First-principles data

rhombohedral Pb2 S1 Sb2 Te4 in R3m | DFT (LDA) | average volume per atom 30.7 Å³ per atom
Ta3Bi5 in P6/mmm | r2SCAN+rVV10 | average volume per atom 27.7 Å³ per atom